Calculated properties

| Crystal | Space group | Case | Method | Remark | Work function [eV] |
|---|---|---|---|---|---|
| LaCuZn2 | Cmcm | (010) surface, ending in La over 2 Zn | r²SCAN | - | 2.53 |
| cubic Ru2TiGe (ruthenium titanium germanide) | Fm-3m | (111)-oriented surface, outermost layer Ru, subsurface Ti | r²SCAN | - | 4.21 |
| (130) orthorhombic intermetallic Ti2NbSn surface | Cmcm | - | r²SCAN | - | 4.01 |
| (100) cubic intermetallic Li2MgIr surface | P-43m | outermost layer Li3Mg, subsurface 2 Li | r²SCAN | - | 3.13 |
| tetragonal KRh2P2 (potassium rhodium phosphide) | I4/mmm | (001)-oriented surface | r²SCAN | - | 1.13 |
| GdZnSn2 | P4/nmm | (001) surface, ending in 2 Sn over Gd | r²SCAN | - | 4.66 |
| (110) tetragonal intermetallic Ti3RuPd4 surface | P4/mmm | slab thickness = 11.2 Å | r²SCAN | - | 4.42 |
| monoclinic CoAlSi (cobalt aluminum silicide) | P21/m | (100)-oriented surface, outermost layer Si, subsurface Al | r²SCAN | - | 4.55 |
| Ta2Co6B | Fm-3m | (311) surface | r²SCAN | - | 4.50 |
| tetragonal MnFeS2 (manganese iron sulfide) | P-4m2 | 2D sheet, layer number N = 1 | HSE06+D3(BJ) | doubtful | 5.85 |
| gadolinium tritelluride (GdTe3) | - | selenium substituting for tellurium (6-fold site) in a sheet, 1 of 24 replaced | GGA-PBEsol | doubtful | 4.77 |
| ordered W0.5Mo0.5Se0.5Te1.5 | - | bismuth substituting for tellurium (site 1 of 3) in a sheet, 1 of 18 replaced | TM | doubtful | 5.07 |
| Hf2NbTe6 (hafnium niobium telluride) | - | neutral tellurium vacancy (next to 3 Hf) in a sheet, supercell size: 27 atoms | HSE | - | 4.82 |
| tetragonal SrAl5Si (strontium aluminum silicide) | P4/mmm | (100)-oriented surface | r²SCAN | - | 3.52 |
| BaPdSn | P21/c | (100) surface, ending in Ba over Sn | r²SCAN | - | 2.65 |
| (001) orthorhombic Ba7TeSe5 surface | Cmcm | outermost layer BaTe, subsurface Ba | r2SCAN+rVV10 | - | 2.32 |